Pm-3m NbIr3(111) on P63/mmc Nb2AlC(0001) was studied in r2SCAN+rVV10, where its work of separation equals 5.78 J/m², its d<sub>min</sub> (film–substrate) equals 2.54 angstrom and its contact potential difference equals 0.596 eV.

Within r2SCAN+rVV10, TlNaCs<sub>2</sub>Sb<sub>2</sub> (space group No. 72) is found to have a Cs 5p electron count per atom (filled states) of 5.9, a centroid of the occupied Cs 5p PDOS (E<sub>VBM</sub> = 0) of -9.64 eV, a Tl 6s electron count per atom (filled states) of 1.4, a centroid of the occupied Tl 6s PDOS (E<sub>VBM</sub> = 0) of -6.31 eV, a Tl 6p electron count per atom (filled states) of 1.8 and a Sb 5s electron count per atom (filled states) of 1.7.

PuURbO<sub>6</sub> (space group No. 12) was studied in r²SCAN, where its ΔE<sub>f</sub> equals -2.99 eV atom⁻¹.

Hole-type charge carriers in Ga<sub>4</sub>Ba<sub>3</sub>O<sub>9</sub> (space group No. 2) was studied in r2SCAN + spin-orbit coupling (remark: The holes are so heavy that they may hop rather than move in bands, which the calculation assumes), where its absolute Seebeck coefficient S(T = 300 K) at doping level N = 1e+18 cm⁻³ equals 724 μV K⁻¹, its absolute Seebeck coefficient S(T = 300 K) at doping level N = 1e+19 cm⁻³ equals 525 μV K⁻¹, its absolute Seebeck coefficient S(T = 300 K) at doping level N = 1e+20 cm⁻³ equals 327 μV K⁻¹ and its absolute Seebeck coefficient S(T = 300 K) at doping level N = 1e+21 cm⁻³ equals 133 μV K⁻¹.

Within HSEsol, Ni5Cu3In4 (space group P3m1) is found to have a near-Fermi-level density of states (DOS, window half-width ≈ 0.4 eV) of 0.360 states/eV per atom.

CaSc2In3 (space group P2/m) was studied in HSE, where its V/N equals 24.4 Å3/atom.

A tin dopant on an arsenic site (Sn<sub>As</sub>) in NaRb<sub>2</sub>As (space group No. 194) (1 in 8) was studied in r2SCAN+D3(BJ), where its net spin magnetisation per cell equals 1 μB and its highest spin magnetic moment among all atomic sites equals 0.381 μB.

Sn<sub>2</sub>Ge<sub>2</sub>SSe<sub>3</sub> (space group No. 160) was studied in r²SCAN, where its lowest ω<sub>opt</sub>(Γ) (< 0 if imaginary) equals 38.39 cm⁻¹.